Compound; Symmetry; Case; Method; Remark; Result; observed
aragonite CaCO3; Pnma; interstitial H; r2SCAN with HSE06 band edges; -; "transition level above valence band (+1/-1) 3.63 eV; transition level below conduction band (+1/-1) 2.58 eV"; -
4H-silicon carbide; -; H in an interstitial position complexed with a Si-site vacancy; r2SCAN; v_Si–H_i can rearrange into a lower defect; "transition level above valence band (0/-1) 1.04 eV; transition level above valence band (-1/-2) 1.90 eV; transition level above valence band (-2/-3) 2.26 eV"; -
Nb2NiRuSn2; No. 122; B-for-Sn substitution; r2SCAN with HSE06 band edges; further charges may be stable; "transition level above valence band (+1/-1) 0.24 eV; transition level below conduction band (+1/-1) 0.32 eV"; -
amorphous O0.625Al0.25Hf0.125; -; Zn-for-Al substitution, mean across sites; HSE06; "this method failed its lab check; a learned potential made the glass"; "transition level above valence band (0/-1) 1.09 eV; transition level below conduction band (0/-1) 4.64 eV"; -
BaAs2O6; No. 15; O interstitial; DD-RSH-CAM; -; "transition level above valence band (+2/+1) 1.55 eV; transition level below conduction band (+2/+1) 5.60 eV; transition level above valence band (+1/0) 3.25 eV; transition level below conduction band (+1/0) 3.91 eV; transition level above valence band (0/-2) 3.92 eV; transition level below conduction band (0/-2) 3.23 eV"; -
inverse spinel zinc orthostannate; No. 74; Al-for-Zn substitution, Wyck. 4c, x/a = 0.25, y/b = 0.25, z/c = 0.25; HSE06; further charges may be stable; "transition level above valence band (+1/0) 2.79 eV; transition level below conduction band (+1/0) 0.03 eV"; -
V2O3(SeO3)2; No. 14; N-for-O substitution, 4e site (0.06, 0.54, 0.84); HSE06; further charges may be stable; "transition level above valence band (+3/+2) 0.38 eV; transition level below conduction band (+3/+2) 2.92 eV; transition level above valence band (+2/+1) 1.66 eV; transition level below conduction band (+2/+1) 1.64 eV; transition level above valence band (+1/-1) 2.02 eV; transition level below conduction band (+1/-1) 1.28 eV"; -
Mg2In2Se5; No. 164; In interstitial; r2SCAN+rVV10 with HSE06 band edges; -; "transition level above valence band (+3/+1) 0.92 eV; transition level below conduction band (+3/+1) 0.53 eV; transition level above valence band (+1/0) 1.43 eV; transition level below conduction band (+1/0) 0.01 eV"; -
stannite-type CuZn2GaS4; -; H in an interstitial position; HSE06; -; "transition level above valence band (+1/-1) 1.69 eV; transition level below conduction band (+1/-1) 0.94 eV"; -
MgGa2SiN4; No. 121; C-for-N substitution; HSE06; -; "transition level above valence band (+2/+1) 0.23 eV; transition level below conduction band (+2/+1) 3.96 eV; transition level above valence band (+1/0) 0.58 eV; transition level below conduction band (+1/0) 3.62 eV; transition level above valence band (0/-1) 1.95 eV; transition level below conduction band (0/-1) 2.24 eV"; -
amorphous Si0.4N0.4O0.2; -; Ge-for-Si substitution, mean across sites; HSE06; "this method failed its lab check in oxides; a learned potential made the glass; the carrier often lies away from the defect"; "transition level above valence band (+1/0) 0.45 eV; transition level below conduction band (+1/0) 4.24 eV"; -
zinc-blende InP; F-43m; B on P's site; DD-RSH-CAM; further charges may be stable; "transition level above valence band (-1/-2) 0.85 eV; transition level below conduction band (-1/-2) 0.60 eV"; -
Sm2O2(CN2); No. 164; O-site vacancy; HSE06; "further charges may be stable; 4f levels left out"; "transition level above valence band (-1/-2) 4.80 eV; transition level below conduction band (-1/-2) 0.25 eV"; -
RuPS; P21/c; F on S's site; HSE06; -; "transition level above valence band (+1/0) 0.39 eV; transition level below conduction band (+1/0) 0.85 eV; transition level above valence band (0/-1) 0.63 eV; transition level below conduction band (0/-1) 0.60 eV"; -
Li2SnSe3; Cc; interstitial Se; r2SCAN+rVV10 with HSE06 band edges; -; "transition level above valence band (+2/+1) 0.55 eV; transition level below conduction band (+2/+1) 1.66 eV; transition level above valence band (+1/0) 0.78 eV; transition level below conduction band (+1/0) 1.43 eV; transition level above valence band (0/-2) 2.13 eV; transition level below conduction band (0/-2) 0.07 eV"; -
PdGeSeS2; No. 12; N-for-Se substitution; r2SCAN+rVV10 with HSE06 band edges; -; "transition level above valence band (+1/0) 0.07 eV; transition level below conduction band (+1/0) 1.97 eV; transition level above valence band (0/-1) 1.34 eV; transition level below conduction band (0/-1) 0.70 eV"; -
MgSnN2; I-42d; Sn on Mg's site; r2SCAN with HSE06 band edges; further charges may be stable; "transition level above valence band (+2/+1) 2.07 eV; transition level below conduction band (+2/+1) 0.11 eV; transition level above valence band (+1/0) 2.15 eV; transition level below conduction band (+1/0) 0.03 eV"; -
chalcopyrite BeGeAs2; -; Ge-on-Be antisite defect; HSE06; further charges may be stable; "transition level above valence band (+2/+1) 1.17 eV; transition level below conduction band (+2/+1) 0.13 eV; transition level above valence band (+1/0) 1.26 eV; transition level below conduction band (+1/0) 0.03 eV"; -
Ca2Al2Sn2O9; Pbcn; O vacancy, site 8d at 0.01 0.23 0.93; r2SCAN with HSE06 band edges; further charges may be stable; "transition level above valence band (+2/0) 3.15 eV; transition level below conduction band (+2/0) 1.69 eV"; -
amorphous O0.4545Si0.3636N0.1818; -; Hf-for-Si substitution, mean across sites; r2SCAN; "the same calculation in HSE06 failed its lab check in oxides; a learned potential made the glass"; "transition level above valence band (+1/0) -0.29 eV; transition level above valence band (0/-1) 3.96 eV"; -
3C-gallium phosphide; -; Si-for-P substitution; HSE06; -; "transition level above valence band (0/-1) 0.16 eV; transition level below conduction band (0/-1) 2.08 eV"; GaP (F-43m): defect level above the valence band = 0.204 eV (for Si, acceptor, luminescence), defect level above the valence band = 0.203 eV (for Si, acceptor, on P site)
AgPO3; P21/c; Eu on Ag's site; r2SCAN with HSE06 band edges; further charges may be stable; "transition level above valence band (+2/+1) 1.25 eV; transition level below conduction band (+2/+1) 2.58 eV; transition level above valence band (+1/0) 3.65 eV; transition level below conduction band (+1/0) 0.17 eV"; -
germanium disulfide; No. 122; Co-for-Ge substitution; r2SCAN with HSE06 band edges; -; "transition level above valence band (-2/-3) 3.39 eV; transition level below conduction band (-2/-3) 0.31 eV"; -
hexagonal La2O3; P-3m1; vacancy of O next to interstitial H; r2SCAN; the atom fills the vacancy; "transition level above valence band (+3/+1) 1.52 eV; transition level above valence band (+1/-2) 4.02 eV"; -
quartz (silica); No. 154; Cu in an interstitial position complexed with a S-for-O substitution; PBE0; the host may rearrange around S_O–Cu_i(-1); transition level above valence band (+1/-1) 6.19 eV; -
m-zirconia; -; Si-for-Zr substitution complexed with a Si-for-Zr substitution; PBE0; a level of Si_Zr–Si_Zr may be missing; transition level above valence band (+1/0) 1.29 eV; -
W2SeS3; No. 6; vanadium-for-W substitution, site multiplicity 1, Wyckoff letter b, coordinates 0.49, 0.5, 1.0; r2SCAN+rVV10 with HSE06 band edges; -; "transition level above valence band (0/-1) 0.10 eV; transition level below conduction band (0/-1) 1.44 eV"; -
Cd2Ge2As3P; No. 5; In-for-Cd substitution; HSE06; -; "transition level above valence band (+1/0) 0.82 eV; transition level below conduction band (+1/0) 0.00 eV"; -
cubic Y2O3; Ia-3; Ge on Y's site next to interstitial H; PBE0; some electrons of Ge_Y–H_i(-4) may be the host's own; transition level above valence band (-2/-4) 5.89 eV; -
V2WO8; No. 8; O-site vacancy, 2a position with (x, y, z) = (0.0, 0, 0.62); r2SCAN with HSE06 band edges; further charges may be stable; "transition level above valence band (+2/+1) 2.40 eV; transition level below conduction band (+2/+1) 0.27 eV"; -
CaAl2Si2-type BaCd2As2; P-3m1; Er on Cd's site; HSE06; 4f levels left out; "transition level above valence band (+1/0) 0.98 eV; transition level below conduction band (+1/0) 0.00 eV"; -
Ta2PdS6; No. 12; N-for-S substitution, lattice site 4i, frac. coords [0.34, 0, 0.46]; r2SCAN+rVV10 with HSE06 band edges; -; "transition level above valence band (0/-1) 0.01 eV; transition level below conduction band (0/-1) 0.29 eV"; -